* C₂SiTa₂W in I4mm: MACE-MPA-0 (machine-learned potential) volume of the conventional unit cell 160.2 Å³, number of atoms in the cell 12
* MgVF6 in P-1: r²SCAN+U volume of the conventional unit cell (Z = 1) 99.92 Å³
* O₆Sb₂Se in Ccce: HSE06 hybrid DFT volume of the conventional unit cell 469.7 Å³, number of atoms in the cell 36
* monoclinic C₅Nb₆: SevenNet-0 (machine-learned potential) volume of the conventional unit cell (22 atoms) 272.7 Å³
* BaLi₂S₄Zr in I4̄2m: r2SCAN meta-GGA volume of the conventional unit cell (Z = 2) 386.7 Å³, volume per atom 24.17 Å³
* Ni6Ge2P in P-62m: DFT-LDA volume of the conventional unit cell (Z = 1) 100.1 Å³
* At₄CdSn in P2₁/m: rVV10 volume of the conventional unit cell 499.9 Å³, number of atoms in the cell 12
* In₄NP₃ in Cm: r²SCAN+SOC volume of the conventional unit cell 365.6 Å³, number of atoms in the cell 16
* RbSe₂Ti in C2/c: HSE06 hybrid DFT volume of the conventional unit cell 539.1 Å³, number of atoms in the cell 16
* cubic sodium molybdate: PET-OMat-S (machine-learned potential) volume of the conventional unit cell (56 atoms) 780.1 Å³
* CdO₂Sn in Cm: DFT-LDA volume of the conventional unit cell (16 atoms) 244.8 Å³, volume per atom 15.30 Å³
* FePd₂Pt₂ in Cm: DFT (PBEsol) volume of the conventional unit cell 142.9 Å³, number of formula units Z 2, volume per atom 14.29 Å³
* RuSe₄ in C2/m: DFT-LDA volume of the conventional unit cell (Z = 2) 204.9 Å³, volume per atom 20.49 Å³
* YCu3CrTc3O12 in R-3: r²SCAN+U+rVV10 volume of the conventional unit cell (hexagonal axes, 60 atoms) 619.8 Å³, volume per atom 10.33 Å³
* La₆S₁₂Te in R3̄: PET-OMat-S (machine-learned potential) volume of the conventional unit cell (hexagonal axes) 1561 Å³, number of atoms in the cell 57, volume per atom 27.39 Å³
* CrF₈Ti in P1̄: r²SCAN+U+rVV10 volume of the conventional unit cell (20 atoms) 240.0 Å³